Computed values

In experiments on Ge (Fd-3m), the defect level below the conduction band is 0.1 eV (for Te, double donor, first level, 0/+), the defect level below the conduction band is 330 meV, or 0.33 eV (for Te, double donor, singly ionised state D+ (+/++), substitutional), the defect level below the conduction band is 300 meV (for Te, substitutional donor) and the defect level below the conduction band is 0.1 eV (for Te, donor). When Te_Ge in diamond-cubic germanium (Fd-3m) is calculated with r²SCAN with HSE06 band edges, the double donor level (2+/+) above E_v is 0.41 eV, the double donor level (2+/+) below E_c is 0.35 eV, the donor level (+/0) above E_v is 0.74 eV and the donor level (+/0) below E_c is 0.03 eV.